## Al₅AgTe₈ (P4̄2m)
r2SCAN+rVV10 shifted to the HSE06 gap results
theoretical E_onset − Eg: 0.39 eV
threshold energy for direct absorption of 10 per micrometer: 3.15 eV
α at 589 nm (direct transitions only): 1.3 per μm
maximum theoretical PV efficiency for a 0.5-micrometer-thick absorber (direct absorption only): 18.5 %